First-principles data

compound	symmetry	case	method	remark	mean electron effective mass [m_e]
TaCl2F2	Immm	-	r2SCAN+rVV10	-	4.10
MnHfSnO6	P42nm	-	r2SCAN+U	-	1.20
LaInOSe2	P4/nmm	-	r2SCAN	-	1.10
YAgOS	R-3m	-	PBEsol	-	0.38
K3Rb3H4F2	C2	-	BEEF-vdW	-	0.67
HCl (hydrogen chloride)	Pnma	-	HSEsol	-	0.48
HfSn2S4Se2	C2/m	free-standing 2D crystal, layer number N = 1	HSE06+D3(BJ)	doubtful: the result may have an error that comes from the set-up or the analysis	0.98
tetragonal yttrium orthoniobate	I41/a	-	r2SCAN	-	3.10
Mg2CdI6	C2/m	-	rVV10	-	0.67
(BCl3)(BI2Cl)	Pm	-	r2SCAN+rVV10	-	2.80
CsSi(P2O7)F	P21	-	r2SCAN	-	0.54
Cd4ZnTe5	I-4m2	-	TASK	-	0.13